Simulation summary

Formula, Space group, Theory, Remark, Mixing energy relative to Ca3ZnN and Mg3ZnN in the Pm-3m structure [meV atom⁻¹]
CaMg2NZn, P4/mmm, PET-MAD-S 1.6 (machine-learned potential), doubtful: the cell and its end members may not have kept one structure, -2.272